Calculated properties

formula; space group; method; result
TbFeO3; Pnma; r²SCAN; "T_N (without 4f moments) 616 K; mean-field ordering temperature excluding 4f moments 837 K; Curie–Weiss temperature excluding 4f moments -780 K; magnon energy bandwidth 96 meV; max. magnon speed 33 km/s"
NdVGe3; P63/mmc; r²SCAN; "T_N (without 4f moments) 696 K; mean-field ordering temperature excluding 4f moments 1090 K; magnon energy bandwidth 441 meV; max. magnon speed 130 km/s"